Computed values

Formula & Space group & Functional & Hyperbolic bandwidth [eV] & Mean imaginary part of the interband dielectric function from 800 to 2500 nm \\
\hline
Hf3Mn2In3 & P-62m & r²SCAN & 0.00 & 39 \\
Sn6In5 & C2/m, no. 12 & r²SCAN & 0.00 & 90 \\